Simulation summary

r2SCAN shifted to the HSE06 gap gives Y₁₆Se₁₆F₁₅ in Pm a direct optical absorption coefficient α at λ = 589 nm of 0.47 per μm.

r2SCAN shifted to the HSE06 gap gives LiTaIrAl in F-43m a direct optical absorption coefficient α at λ = 589 nm of 4.7 per μm and an ideal solar cell efficiency for a 0.5 μm thick absorber with direct absorption only of 8.9 %.